formula & space group & method & unit cell volume [Å³] & number of formula units Z & volume per atom [Å³] \\
\hline
FePO4 & Cmcm & r2SCAN+U & 259.9 & 4 & 10.83 \\
Ra$_2$GdAg$_5$S$_6$ & C2/m, #12 & DFT-r2SCAN & 675.1 & 2 & 24.11 \\